Computed values

hexagonal TaWB8 (space group P-6m2) was studied in r2SCAN meta-GGA, where its cell volume equals 84.90 Å³ and its number of formula units Z equals 1.
orthorhombic V3W2Mo3 (space group Immm) was studied in PET-OMAD-S (machine-learned potential), where its volume of the unit cell (Z = 2) equals 232.1 Å³.
Zr2Ti2C3 (space group C2/m) was studied in r2SCAN meta-GGA, where its volume of the unit cell equals 187.9 Å³ and its number of atoms in the cell equals 14.
triclinic Zr4ZnCdO (space group P-1) was studied in HSE06 hybrid DFT, where its conventional cell volume (Z = 2) equals 259.0 Å³.
Within r2SCAN meta-GGA, tetragonal AuCu2Zn (space group I-4m2) is found to have a unit cell volume (Z = 2) of 108.3 Å³.
monoclinic Hf7SiO16 (space group Pc) was studied in r2SCAN meta-GGA, where its unit cell volume (48 atoms) equals 542.9 Å³.
Within r2SCAN meta-GGA, K2Nb3Se6 (space group P63/mcm) is found to have a unit cell volume (22 atoms) of 540.1 Å³.
Within PET-OMAD-S+D3(BJ) (machine-learned potential), trigonal HfMo2Se8 (space group P-3m1) (remark: doubtful: it relaxed to a cell whose proportions differ from the given one's by over 8%) is found to have a volume of the unit cell of 280.4 Å³ and a number of formula units Z of 1.
Within DFT (PBE), Ge3STe2 (space group I4/mmm) is found to have a conventional cell volume of 297.8 Å³ and a number of formula units Z of 2.
Within DFT (PBEsol), Ti3Mn5 (space group Im-3m) is found to have a cell volume V (Z = 2) of 191.6 Å³ and a volume per atom of 11.97 Å³.
tetragonal BaCdCr2O8 (space group I-4m2) was studied in r²SCAN+rVV10, where its cell volume (Z = 2) equals 363.4 Å³.
orthorhombic SnGaCl5 (space group Immm) was studied in SevenNet-l3i5 (machine-learned potential), where its unit cell volume (14 atoms) equals 411.2 Å³.
Within SevenNet-l3i5 (machine-learned potential), tetragonal LuCu2O4 (space group I41/a) is found to have a unit-cell volume of 299.7 Å³ and a number of atoms in the cell of 28.
Within r2SCAN meta-GGA, triclinic BaSiBi (space group P-1) is found to have a cell volume (24 atoms) of 859.4 Å³.
tetragonal KNi2Ge2 (space group I4/mmm) was studied in r²SCAN+rVV10, where its volume of the conventional unit cell equals 196.1 Å³, its number of formula units Z equals 2 and its volume per atom equals 19.61 Å³.
Within r²SCAN+rVV10, rhombohedral NaTlSr2Br6 (space group R3) is found to have a cell volume (hexagonal axes, 30 atoms) of 1074 Å³.